Formula, Space group, Theory, Minimum Ge–Se interatomic distance [Å], Closest Se–Se contact distance [Å], Minimum Ba–Se interatomic distance [Å]
Ba2GeSe5, P21/c, r2SCAN+rVV10, 2.35, 2.38, 3.23